First-principles data

AgInO(AsO4) [P21/c, no. 14] was studied in r²SCAN+rVV10, where its conventional cell volume equals 415.0 Å³ and its number of atoms in the cell equals 32.
Within r2SCAN meta-GGA, Ti8Al2Pb3N4 [Pm, no. 6] is found to have a conventional cell volume (34 atoms) of 510.0 Å³.
CsCuBrCl [Cmcm, no. 63] was studied in r²SCAN+rVV10, where its conventional cell volume (Z = 4) equals 470.1 Å³ and its volume per atom equals 29.38 Å³.
KMn2F6 [Fm-3m, no. 225] was studied in r2SCAN meta-GGA, where its conventional cell volume (36 atoms) equals 514.1 Å³.
Within GGA-PBE, hexagonal close-packed Li is found to have a conventional cell volume of 40.50 Å³ and a number of atoms in the cell of 2.
In3GaSbAs3 [Pm, no. 6] was studied in GGA-PBEsol, where its conventional cell volume equals 220.9 Å³ and its number of formula units Z equals 1.
Na3BiO4 [P2/c, no. 13] was studied in r²SCAN+rVV10, where its conventional cell volume equals 204.2 Å³, its number of atoms in the cell equals 16 and its volume per atom equals 12.76 Å³.
CdZnO2 [Cm] was studied in r2SCAN meta-GGA, where its conventional cell volume equals 208.0 Å³, its number of formula units Z equals 4 and its volume per atom equals 13.00 Å³.